{"formula": "EuZn2Sn2", "sg": "P4/nmm", "case": "(112) slab", "xc": "r2SCAN meta-GGA", "adsorption energy of the undissociated NH3 molecule with the r²SCAN meta-GGA [eV]": -0.92}
{"formula": "La8Sn3BiON2F", "sg": "P21", "case": "(101) slab", "xc": "r2SCAN meta-GGA", "adsorption energy of the undissociated NH3 molecule with the r²SCAN meta-GGA [eV]": -0.93}